Sr2La4As3N2 (I4/mmm) / r2SCAN+rVV10 / arsenic 4p occupation number per atom 4.2 / band center ε_4p − E_F of occupied As states -2.32 eV / nitrogen 2p occupation number per atom 4.0 / band center ε_2p − E_F of occupied N states -2.66 eV
Hf2ZrCo2Pd2As4 (Pm) / r2SCAN meta-GGA / hafnium 5d occupation number per atom 3.1 / band center ε_5d − E_F of occupied Hf states -3.09 eV / zirconium 4d occupation number per atom 3.1 / band center ε_4d − E_F of occupied Zr states -2.89 eV / cobalt 3d occupation number per atom 7.9 / band center ε_3d − E_F of occupied Co states -2.05 eV
NaMn2AcF8 (I-4) / r2SCAN+U / fluorine 2p occupation number per atom 5.6 / barycentre of the filled part of the F 2p band referenced to the valence band edge E_v -3.34 eV
MgRuTeO6 (P42nm) / r2SCAN meta-GGA / oxygen 2p occupation number per atom 5.0 / barycentre of the filled part of the O 2p band referenced to the valence band edge E_v -3.88 eV
K2Pa2PuSe6 (C2/m) / r2SCAN+rVV10 / plutonium 5f occupation number per atom 5.6 / band center ε_5f − E_F of occupied Pu states -0.77 eV / selenium 4p occupation number per atom 4.6 / band center ε_4p − E_F of occupied Se states -3.66 eV
BaTa8O14 (Pbam) / r2SCAN meta-GGA / barium 5p occupation number per atom 5.9 / barycentre of the filled part of the Ba 5p band referenced to the valence band edge E_v -13.15 eV / tantalum 5d occupation number per atom 3.0 / barycentre of the filled part of the Ta 5d band referenced to the valence band edge E_v -3.80 eV / oxygen 2p occupation number per atom 4.9 / barycentre of the filled part of the O 2p band referenced to the valence band edge E_v -5.43 eV
Sc3AlO (Pm-3m) / r2SCAN meta-GGA / scandium 3d occupation number per atom 1.9 / band center ε_3d − E_F of occupied Sc states -2.11 eV / aluminum 3p occupation number per atom 2.7 / band center ε_3p − E_F of occupied Al states -2.29 eV / oxygen 2p occupation number per atom 4.9 / band center ε_2p − E_F of occupied O states -7.18 eV
Y2CoAgC (P4/mmm) / r2SCAN meta-GGA / yttrium 4d occupation number per atom 2.1 / band center ε_4d − E_F of occupied Y states -2.38 eV / cobalt 3d occupation number per atom 7.7 / band center ε_3d − E_F of occupied Co states -2.34 eV / silver 4d occupation number per atom 9.7 / band center ε_4d − E_F of occupied Ag states -5.34 eV
Li2RhSi2 (R-3m) / r2SCAN meta-GGA / rhodium 4d occupation number per atom 8.5 / band center ε_4d − E_F of occupied Rh states -3.27 eV / silicon 3p occupation number per atom 3.0 / band center ε_3p − E_F of occupied Si states -3.79 eV
ScAg4In (F-43m) / r2SCAN meta-GGA / indium 5p occupation number per atom 2.9 / band center ε_5p − E_F of occupied In states -2.42 eV
hatchite (TlAgPbAs2S5) / r2SCAN+rVV10 / thallium 6s occupation number per atom 1.9 / barycentre of the filled part of the Tl 6s band referenced to the valence band edge E_v -4.25 eV / thallium 6p occupation number per atom 1.0 / silver 4d occupation number per atom 9.8 / barycentre of the filled part of the Ag 4d band referenced to the valence band edge E_v -3.03 eV / lead 6s occupation number per atom 2.0
C3H7O5P (P21/c) / r2SCAN+rVV10 / carbon 2p occupation number per atom 2.8 / barycentre of the filled part of the C 2p band referenced to the valence band edge E_v -4.06 eV / hydrogen 1s occupation number per atom 0.6 / barycentre of the filled part of the H 1s band referenced to the valence band edge E_v -5.20 eV / phosphorus 3p occupation number per atom 1.4 / barycentre of the filled part of the P 3p band referenced to the valence band edge E_v -5.42 eV
FeNi5Sb (P4/mmm) / r2SCAN meta-GGA / antimony 5p occupation number per atom 3.6 / band center ε_5p − E_F of occupied Sb states -4.33 eV
YMg5Ir2 (Immm) / r2SCAN meta-GGA / yttrium 4d occupation number per atom 2.1 / band center ε_4d − E_F of occupied Y states -2.25 eV / iridium 5d occupation number per atom 8.7 / band center ε_5d − E_F of occupied Ir states -2.38 eV
Mg2GaBi (P4/mmm) / r2SCAN meta-GGA / bismuth 6p occupation number per atom 4.0 / band center ε_6p − E_F of occupied Bi states -3.32 eV
ZrOsGe (P-62m) / r2SCAN meta-GGA / zirconium 4d occupation number per atom 3.0 / band center ε_4d − E_F of occupied Zr states -2.85 eV / osmium 5d occupation number per atom 7.1 / band center ε_5d − E_F of occupied Os states -2.77 eV / germanium 4s occupation number per atom 1.3 / band center ε_4s − E_F of occupied Ge states -9.96 eV